Calculated properties

* Fd-3m Si(100) on I4/mmm Ba4Sb2O(001): r²SCAN+rVV10 work of separation 1.10 J/m², shortest distance across 2.75 Å, interface dipole 2.14 eV
* KBePO4 (potassium beryllium phosphate) [#33], 300 K: r2SCAN isochoric heat capacity 2.11 MJ/(m³ K)
* Au2In2SnSb [#160]: HSE06 density of states within about 0.2 eV of the Fermi level 0.315 states/eV per atom, shear modulus (Hill average) 13.81 GPa, Young's modulus (Hill average) 38.89 GPa, elastic constant C11 96.28 GPa, elastic constant C12 61.34 GPa, elastic constant C13 55.38 GPa
* Sc2RuPd [#123]: r²SCAN+SOC volume 17.0 Å³ per atom
* AlSeCl [#12]: r²SCAN+rVV10 hole mass (at 25° from [101]) 0.55 m_e, hole mass (along b) 2.0 m_e, hole mass (at 18° from [10−1]) 5.0 m_e
* BiNiB3O7 [#39]: r²SCAN+U and HSE06 electronic permittivity 3.91, ionic permittivity 8.26, refractive index 1.98, birefringence 0.050, reflectance below the gap 0.108, electronic polarisability 13.0 Å³ per formula unit
* LaRhGa2 [Cmmm]: r2SCAN interband ε2 (3 eV) 9.6, interband ε2 (5 eV) 8.1
* VS3O9 [#9]: r²SCAN+U shear modulus 12.1 GPa, Young's modulus 32.3 GPa, Poisson ratio 0.33, density 2.69 g/cm³, hydrostatic bulk modulus 23.6 GPa, universal anisotropy index 4.2
* SrTiSn3(11-20) slab [#194], 13.8 Å thick: r²SCAN+SOC work function 4.21 eV
* Y3Ag3Zn8 [Immm]: r2SCAN bulk modulus 87 GPa
* I-42d CuAlTe2(001) on C2/c Li3TaO4(001): r²SCAN+rVV10 work of separation 0.21 J/m², shortest distance across 2.89 Å, interface dipole -0.16 eV
* GaZrTe [#129]: r2SCAN states at Fermi level with spin-orbit coupling 0.42 per eV per atom
* Sr2GdPaO6 [#225]: r2SCAN energy above hull 157 meV/atom, cohesive energy 6.53 eV/atom, density 6.48 g/cm³, formation energy with spin-orbit coupling -3.438 eV/atom
* Rb2CuBr3 [#62]: r²SCAN+rVV10 (remark: without LO-TO splitting) top optical phonon 166 cm⁻¹
* BaSrAm2O6 [#11]: r2SCAN quadrupole coupling size (Sr) 47.8 MHz, highest NQR line (Sr) 7.95 MHz
* EuAlTeO6 [#149]: r2SCAN mean electron mass 12.00 electron masses
* Sr2Mg3Pd4 [Cmce]: r2SCAN absorption of a small sphere in water (400 to 700 nm) 28 μm²/μm³, absorption of a small sphere in water (700 to 1350 nm) 5.3 μm²/μm³
* SrRu3O9(010) slab [#11], top layer 3 O, then 3 Ru: r2SCAN work function 5.57 eV
* TaNb2Re3 [#164]: r2SCAN shear modulus 147 GPa, Young's modulus 376 GPa
* V2Ru5Si [#55]: r2SCAN resistivity times mean free path along worst axis 28.9 ×10⁻¹⁶ Ω m²
* C14H10Br2CuN4 [P21/c]: r²SCAN+rVV10 energy above hull 308 meV/atom, cohesive energy 5.04 eV/atom, density 2.26 g/cm³
* CuScZrSe4 [#74]: r²SCAN + SOC (remark: The undoped crystal's own electrons and holes change the coefficient by 10 μV/K or more up to 10¹⁹ per cm³ at 300 K, up to 10²⁰ at 600 K and up to 10²⁰ at 900 K, and the second set's often at heavier doping and lower temperature too. Those values, of which some even have their sign reversed, hang on the overlap, and on giving electrons and holes the same relaxation time. r2SCAN can close a real gap. HSE06 gives these bands a gap of 0.31 eV) undoped conductivity over relaxation time (300 K) 1.5 ×10¹⁸ per Ω m s, undoped conductivity over relaxation time (600 K) 3.3 ×10¹⁸ per Ω m s, undoped conductivity over relaxation time (900 K) 5.7 ×10¹⁸ per Ω m s
* Mg3V2O8 [Cmce], at 300 K: r2SCAN frequency below which heat is carried (50%) 87 cm-1, frequency below which heat is carried (90%) 204 cm-1
* Zn4STe3 [#160], neutral S monovacancy (VS), supercell of 32 atoms: r2SCAN mean outward shift of the defect site's first shell of neighbours 0.044 Å, largest shift of a host atom 0.731 Å
* BaCa2Al [#99]: r2SCAN reflectance (450 nm) 45 %, reflectance (550 nm) 59 %, reflectance (633 nm) 67 %, reflectance (650 nm) 68 %
* Mg2Sc6C [#225], neutral Mg monovacancy (VMg), relative to the pure elements, supercell of 36 atoms: PBEsol defect formation energy 2.18 eV
* TlAs2O6 [#162], electrons: r²SCAN + SOC Seebeck coefficient at 900 K (doping 1e+18 per cm³) -480 μV/K, Seebeck coefficient at 900 K (doping 1e+19 per cm³) -286 μV/K, Seebeck coefficient at 900 K (doping 1e+20 per cm³) -118 μV/K
* AuSn (0001) (P63/mmc) grown on GaP (110) (F-43m): r²SCAN+rVV10 (remark: this method failed a lab check: work of separation) work of separation 1.09 J/m²
* LiGa (111) (Fd-3m) on WSe2 (0001) (P63/mmc): r²SCAN+rVV10 with HSE06 band edges (remark: this method failed a lab check: a barrier's change between two metals on one substrate) electron barrier 0.33 eV, hole barrier 1.09 eV
* Hf3RuN4 [#65]: PBEsol lowest optical phonon at the zone centre (negative if imaginary) -134.3 cm⁻¹
* YScAgIn [F-43m]: r2SCAN volume 23.4 Å³ per atom
* MnPd2 [Pnma]: r2SCAN largest atomic moment 4.16 μB, magnetisation 0.00 T, size of the spin polarisation at Fermi level 0.00 %, lead of parallel spins over the best other order -87 meV per magnetic atom [lab value: ordered moment = 4 μB (orthorhombic, powder, for Mn, sample with 32 at% Mn, neutron diffraction)]